Computed values

Q: What does DFT (r2SCAN) give for Ba5Nb2O9 [P63/mmc, #194]?
A: The cell volume (Z = 2) is 587.5 Å³ and the volume per atom is 18.36 Å³.

Q: What does DFT (LDA) give for Ag2BiGaSe4 [I-4]?
A: The cell volume is 425.9 Å³, the number of formula units Z is 2 and the volume per atom is 26.62 Å³.

Q: What does DFT (r2SCAN) give for lithium zinc chloride [P-42m, #111]?
A: The volume of the conventional unit cell (Z = 1) is 159.1 Å³.

Q: What does DFT-PBE give for PbGe4Se2Te3 [I4mm, #107]?
A: The cell volume (20 atoms) is 570.2 Å³.

Task: estimate the DFT-PBEsol result for Ba2Rh4Ge2AsP [Amm2, #38].
Answer: unit cell volume 409.8 Å³ and number of formula units Z 2

Task: estimate the DFT-PBEsol result for IrCo5 [C2/m].
Answer: volume of the conventional unit cell 133.2 Å³ and number of formula units Z 2

Q: What does r2SCAN+U give for spinel LiCrGeO4 [Imma, #74]?
A: The volume of the unit cell (28 atoms) is 277.5 Å³.

Q: What does PET-OMat-S (machine-learned potential) give for HoRh2B2C [I4/mmm, #139] (remark: not the ground state)?
A: The conventional cell volume (12 atoms) is 147.7 Å³.

Q: What does rev-vdW-DF2 give for strontium scandate [C2/m, #12]?
A: The volume of the unit cell is 396.2 Å³ and the number of formula units Z is 4.

Q: What does DFT (r2SCAN) give for Hf3Cr2Ga6 [Pmmn, #59]?
A: The cell volume (Z = 2) is 366.5 Å³ and the volume per atom is 16.66 Å³.

Task: estimate the AM05 result for Ni2W2Si3Ge [P4mm, #99].
Answer: volume of the conventional unit cell 102.5 Å³ and number of atoms in the cell 8

Task: estimate the Stillinger-Weber (force field) result for HgZn2Te3 [P3m1, #156].
Answer: unit cell volume (Z = 1) 180.2 Å³

Task: estimate the DFT (r2SCAN) result for Ra2AuO3 [Immm, #71].
Answer: unit cell volume (Z = 2) 238.3 Å³

Task: estimate the r2SCAN+D3(BJ) result for Ga6Te4SeS [Cm, #8].
Answer: unit cell volume (24 atoms) 676.9 Å³ and volume per atom 28.20 Å³

Task: estimate the DFT (LDA) result for rutile-type ruthenia.
Answer: unit-cell volume (Z = 2) 60.48 Å³

Q: What does DFT-PBEsol give for NiSn3 [P63/m]?
A: The unit cell volume (Z = 2) is 170.7 Å³ and the volume per atom is 21.33 Å³.

Task: estimate the r2SCAN+rVV10 result for LiBe2F5 [C2, #5].
Answer: cell volume 178.4 Å³ and number of formula units Z 2

Task: estimate the r2SCAN+rVV10 result for La2CdBi4 [P-4m2, #115].
Answer: conventional cell volume 224.6 Å³, number of atoms in the cell 7 and volume per atom 32.08 Å³

Task: estimate the SevenNet-l3i5 (machine-learned potential) result for Ta2V3C2N3 [P3m1].
Answer: unit cell volume 99.45 Å³ and number of formula units Z 1

Task: estimate the DFT-PBEsol result for Mg2STe [R3m, #160].
Answer: unit cell volume (hexagonal axes) 330.4 Å³, number of atoms in the cell 12 and volume per atom 27.53 Å³

Task: estimate the rVV10 result for Rh2TiSn [I4/mmm].
Answer: unit cell volume 129.4 Å³, number of atoms in the cell 8 and volume per atom 16.18 Å³

Q: What does DFT (r2SCAN) give for BaSrAl4O8 [P1]?
A: The volume of the unit cell is 201.4 Å³, the number of formula units Z is 1 and the volume per atom is 14.38 Å³.

Task: estimate the DFT (LDA) result for TiSb2O6F2 [P-3].
Answer: conventional cell volume 158.5 Å³ and number of atoms in the cell 11

Task: estimate the r2SCAN+rVV10 result for Y6SiTe3S2 [C2/m, #12].
Answer: unit cell volume 613.2 Å³ and number of atoms in the cell 24